First-principles data

KCmTe4 [P4/nbm] was studied in r2SCAN+rVV10, where its abs(m_s) on Cm (SOC) equals 6.73 μB. Within r2SCAN+rVV10, orthorhombic BaEuMgSb2 [Cmc21, #36] is found to have an absolute local spin moment on Eu including SOC of 6.84 μB and a net spin magnetisation including spin-orbit coupling of 6.96 μB per formula unit.